Simulation summary

We ran r2SCAN meta-GGA on monoclinic Ru$_2$Cr [No. 12] (under biaxial strain of +2.4% in the (001) plane) and found that its longest distance from Ru to its first shell of neighbours is 2.736 Å and its strain normal to the (001) plane is -1.939 %. We ran r2SCAN meta-GGA on MoNi4 [I4/m] (remark: without LO-TO splitting) and found that its top optical phonon is 261 cm⁻¹.